First-principles data

V2Rh3 in Immm; r2SCAN; reflectance at 450 nm 70 %; reflectance at 550 nm 70 %; reflectance at 633 nm 66 %; reflectance at 650 nm 65 %
Y3Pd3In2Sn in Amm2; r2SCAN; reflectance at 450 nm 49 %; reflectance at 550 nm 47 %; reflectance at 633 nm 50 %; reflectance at 650 nm 50 %
NbNiRuZn in F-43m; r2SCAN; reflectance at 450 nm 56 %; reflectance at 550 nm 56 %; reflectance at 633 nm 56 %; reflectance at 650 nm 57 %
Sc4Ni2AlGe4 in C2/m; r2SCAN; reflectance at 450 nm 48 %; reflectance at 550 nm 51 %; reflectance at 633 nm 49 %; reflectance at 650 nm 49 %
Ba2Sr3Pd2 in C2/m; r2SCAN; reflectance at 450 nm 38 %; reflectance at 550 nm 53 %; reflectance at 633 nm 57 %; reflectance at 650 nm 57 %
Au2Al2Sn in I4/mmm; r2SCAN; reflectance at 450 nm 70 %; reflectance at 550 nm 75 %; reflectance at 633 nm 76 %; reflectance at 650 nm 76 %
ZrIn3 in I4/mmm; r2SCAN; reflectance at 450 nm 62 %; reflectance at 550 nm 61 %; reflectance at 633 nm 56 %; reflectance at 650 nm 56 %
YCuSi in I41md; r2SCAN; reflectance at 450 nm 24 %; reflectance at 550 nm 44 %; reflectance at 633 nm 58 %; reflectance at 650 nm 61 %